DFT results

formula	space group	system	functional	result
Ti3Al0.25In0.75C	No. 221	random substitutional alloy	r2SCAN	mean nearest-neighbor Ti–Al bond distance 2.94 angstrom; mean nearest-neighbor Ti–In bond distance 3.00 angstrom
TaxCr1−xSi2 (x = 0.722)	No. 180	random substitutional alloy	r2SCAN	mean nearest-neighbor Ta–Si bond distance 2.67 angstrom; mean nearest-neighbor Cr–Si bond distance 2.61 angstrom
In1.5Rh0.5O3	R-3c	random alloy	r2SCAN	mean nearest-neighbor In–O bond distance 2.19 angstrom; mean nearest-neighbor Rh–O bond distance 2.08 angstrom
(TixAl1−x)2O3 (x = 0.25)	No. 2	random substitutional alloy	r2SCAN+U	mean nearest-neighbor Ti–O bond distance 2.03 angstrom; mean nearest-neighbor Al–O bond distance 1.93 angstrom
YxPr1−xVO3 (x = 0.75)	No. 62	random substitutional alloy	r2SCAN+U	mean nearest-neighbor Y–O bond distance 2.44 angstrom; mean nearest-neighbor Pr–O bond distance 2.51 angstrom